Calculated properties

antiperovskite Sr3SnO (Pm-3m), hole transport by r2SCAN + spin-orbit coupling (remark: The undoped crystal's own electrons and holes change the coefficient by 10 μV/K or more up to 10¹⁹ per cm³ at 300 K, up to 10¹⁹ at 600 K and up to 10²⁰ at 900 K, and the second set's often at heavier doping and lower temperature too. Those values hang on the gap, and on giving electrons and holes the same relaxation time. r2SCAN usually makes a gap too narrow. HSE06 gives these bands no gap) -> highest power factor normalised by the relaxation time at room temperature with a Seebeck coefficient of magnitude no less than 100 microvolts per K 2.6 ×10¹⁰ W/(m K² s), highest power factor normalised by the relaxation time at 600 K with a Seebeck coefficient of magnitude no less than 100 microvolts per K 9.0 ×10¹⁰ W/(m K² s), highest power factor normalised by the relaxation time at 900 K with a Seebeck coefficient of magnitude no less than 100 microvolts per K 20 ×10¹⁰ W/(m K² s)
Rb2Cd3ZnF12 (R-3m) by HSE06 -> computed E_g 0.0 eV
Nb5Mo (P4/mmm) by r2SCAN -> mean density of states in a window of roughly ±0.2 eV centred on E_F 1.134 states/eV per atom, polarization-averaged intraband plasma energy 7.560 eV, free-carrier plasma energy in the ab plane 7.935 eV, free-carrier plasma energy in the c direction 6.746 eV, direction-averaged ρλ 5.508 10⁻¹⁶ Ω m², ρ_0λ within the basal plane 4.963 10⁻¹⁶ Ω m²
Cs4CaMg3F12 (R-3m) by r2SCAN -> bulk modulus B 51 GPa
Sr2CaWO6 (Fm-3m) by r2SCAN -> rigidity modulus 54.4 GPa, elastic modulus 143 GPa, Poisson's ratio 0.31, density 5.83 g/cm3, bulk modulus −V(∂P/∂V) 129 GPa, universal elastic anisotropy index 1.9
SrCa2LaTe4 (P2/m), (1 0 -1) facet, terminated by CaLaTe2 over SrCaTe2 by r2SCAN+rVV10 -> electron work function 2.5 eV
MoBr4 (molybdenum tetrabromide) (C2/m), uniaxially strained by -0.8% along [001] by r2SCAN+rVV10 -> mean atomic volume 27 Å3/atom
Sc2TiRh5Si2 (P4/mbm) by r2SCAN -> ⟨V_Bader⟩(Sc) 10.3 Å^3, ⟨V_Bader⟩(Ti) 10.1 Å^3, ⟨V_Bader⟩(Rh) 19.8 Å^3, ⟨V_Bader⟩(Si) 10.8 Å^3
CuRuSe4 (P2_1/c) by r2SCAN -> mean atomic volume 19 Å3/atom
Y3Zn7Ga4 (C2/m) by r2SCAN -> bulk resistivity times mean free path along the axis where the product is largest 38.0 ×10⁻¹⁶ Ω m²
MgFeRh2 (Fm-3m) by r2SCAN -> ε′(633 nm) 2.6, imaginary part of the dielectric function at 633 nm 31
MnAgAu2 (Fm-3m) by r2SCAN -> 3d orbital population per Mn atom (occupied states) 5.4, manganese 3d band centre (filled states only, Fermi level at zero) -3.59 eV, 4d orbital population per Ag atom (occupied states) 9.8, silver 4d band centre (filled states only, Fermi level at zero) -4.82 eV, 5d orbital population per Au atom (occupied states) 9.8, gold 5d band centre (filled states only, Fermi level at zero) -4.69 eV